Computed values

SrPbO2 (space group P-3m1) by DFT (r2SCAN) → calculated energy gap 1.23 eV
β-Nd by DFT (r2SCAN) → electronic DOS at the Fermi energy 1.52 per eV per atom
BaCuGaGe2 (space group I-4m2) by DFT (r2SCAN) → lightness in the CIE L*a*b* color space 79, a* coordinate in CIELAB color space -2, CIE b* 3, CIELAB chroma 3
ZrTiVCrGe2(101) surface (space group P2_1/m) by DFT (r2SCAN) → work function Φ 3.92 eV
KNbO3/LaAlxLu1−xO3 (x = 0.25) heterostructure on a (001) KNbO3 substrate by a dielectric-dependent hybrid with spin–orbit coupling (remark: this method failed a lab check: barrier for electrons) → conduction-band offset (second layer minus the first layer) 3.86 eV
Li3PaO4 (space group I4/mmm) by DFT (r2SCAN) → conduction-band effective mass parallel to the ab plane 14 m₀
TlMnSbCl6 (space group P312) by r2SCAN+U+rVV10 → EFG tensor eigenvalue Vzz for Tl -1.88 ×10²¹ V/m², asymmetry parameter of the electric field gradient at Tl 0.00, EFG tensor eigenvalue Vzz for Mn -0.195 ×10²¹ V/m², asymmetry parameter of the electric field gradient at Mn 0.00, absolute value of the nuclear quadrupole coupling constant of manganese 1.56 MHz, highest-frequency Mn NQR line 0.467 MHz
Ca3Al2Si3O12 (space group Ia-3d) by DFT (r2SCAN) → modulus of rigidity 109 GPa, Young's modulus E 269 GPa; vs experimental value: shear modulus 104 GPa (garnet, 298 K)